Calculated properties

Compound; Symmetry; Case; Functional; Result
orthorhombic Ga6InAs5Sb2; Imm2, No. 44; +2% equibiaxial strain in (001), other strain components zero; r²SCAN; lowest zone-centre optic mode frequency (negative when imaginary) 38.06 cm^-1
tetragonal InMg7; I4/mmm, No. 139; (1 1 4) facet, InMg7 termination above InMg7; r²SCAN; work function φ 3.86 eV